HgGeSe (space group P2_1/m) by r2SCAN+rVV10 -> calculated Eg^SOC 0.00 eV
Mg2Au4InSn (space group R-3m) by DFT (r2SCAN) -> calculated Eg^SOC 0.00 eV
Hf3NiPd3As4 (space group Pm) by hybrid DFT (HSE06) -> calculated Eg^SOC 0.00 eV
Lu0.75Sc0.25VO4 (space group I41/amd), random alloy by hybrid DFT (HSE06) -> calculated Eg^SOC 4.38 eV, calculated band-gap bowing 0.10 eV
Sc2S1.1Se1.9 (space group Fddd), random solid solution by hybrid DFT (HSE06) -> calculated Eg^SOC 1.48 eV, calculated minimum direct energy gap 1.61 eV, calculated band-gap bowing 0.27 eV
Pt2GaSe3 (space group P-3m1) by r2SCAN+rVV10 -> calculated Eg^SOC 0.00 eV
La7SiBi2N2 (space group I4/mmm) by r2SCAN+rVV10 -> calculated Eg^SOC 0.00 eV
Sc3Hf3FeTe2 (space group Amm2) by DFT (r2SCAN) -> calculated Eg^SOC 0.00 eV
InGeTe3 (space group P2_1/m) by hybrid DFT (HSE06) -> calculated Eg^SOC 0.00 eV
GeTa3S6 (space group P63/mcm) by hybrid DFT (HSE06) -> calculated Eg^SOC 0.00 eV
Cs2TlCl4 (space group I4/mmm) by r2SCAN+rVV10 -> calculated Eg^SOC 0.00 eV
Rh3Te4 (space group C2/m) by DFT (r2SCAN) -> calculated Eg^SOC 0.00 eV; vs lab value: band gap 0 eV (Cr3S4 type, metallic, no gap)
Ba0.25Sr0.75WO4 (space group I4_1/a), random solid solution by hybrid DFT (HSE06) -> calculated Eg^SOC 6.09 eV, calculated band-gap bowing 0.05 eV
W18O49 (space group P2/m) by r2SCAN+U -> calculated Eg^SOC 0.00 eV
Hg2HfCl5 (space group P-1) by r2SCAN+rVV10 -> calculated Eg^SOC 0.00 eV
ScHfAl (space group I4mm) by DFT (r2SCAN) -> calculated Eg^SOC 0.00 eV
RbKBiO3 (space group C2/c) by hybrid DFT (HSE06) -> calculated Eg^SOC 0.00 eV
Si0.5Ge0.5 (space group Fd-3m), random alloy by hybrid DFT (HSE06) -> calculated Eg^SOC 1.00 eV, lowest direct bandgap Eg^dir at the computed k-points 2.87 eV, calculated band-gap bowing 0.18 eV; vs lab value: Si0.5Ge0.5 (alloy, amorphous): optical gap 1.45 eV (film, hydrogenated a-Si,Ge:H, about 50 at.% Ge, glow discharge, Tauc plot)
Sc6Pt2O (space group P2_1/c) by DFT (r2SCAN) -> calculated Eg^SOC 0.00 eV
Ca2Pt2Ag (space group Immm) by DFT (r2SCAN) -> calculated Eg^SOC 0.00 eV
Au4Ge (space group Cmmm) by DFT (r2SCAN) -> calculated Eg^SOC 0.00 eV
ordered TiTe1.5Se0.5 (space group Pm) by hybrid DFT (HSE06) -> calculated Eg^SOC 0.00 eV
RaMgAs2 (space group Fmm2) by r2SCAN+rVV10 -> calculated Eg^SOC 0.00 eV
rock-salt ThC (space group Fm-3m) by DFT (r2SCAN) -> calculated Eg^SOC 0.00 eV; vs lab value: band gap 0 eV (a metal, no gap)